r2SCAN predicts that CaLa3Ga2 [Pmc21] has a plasma frequency of 1.61 eV, an RMS Fermi velocity of 1.97 ×10⁵ m/s, a figure of merit ρ0λ of 40.5 ×10⁻¹⁶ Ω m², an ωp,min of 1.54 eV, a maximum Drude plasma frequency of 1.68 eV and a ρλ product along the best axis of 37.0 ×10⁻¹⁶ Ω m².